Simulation summary

Task: estimate the r2SCAN result for ordered Sc0.5In0.5N (space group Fd-3m).
Answer: volume 12.0 Å³/atom

Task: estimate the r2SCAN result for BaSn(AsO4)2 (space group P-3).
Answer: electronic permittivity 3.15, ionic permittivity 8.34, refractive index 1.77, birefringence 0.005, reflectance below the gap 0.078 and electronic polarisability 17.6 Å³ per formula unit